Simulation summary

HISS gives Rh2CuSi2 [#127] a conventional cell volume (10 atoms) of 128.4 Å³ and a volume per atom of 12.84 Å³. DFT (PBEsol) predicts that Ti4GaSnN2 [P-6m2] has a unit cell volume of 106.6 Å³ and a number of atoms in the cell of 8. r2SCAN+rVV10 gives rutile TiO2 [#136] a unit cell volume (6 atoms) of 62.04 Å³. r2SCAN+rVV10 predicts that NaAg5Br6 [C2/m] has a conventional cell volume (Z = 2) of 573.4 Å³.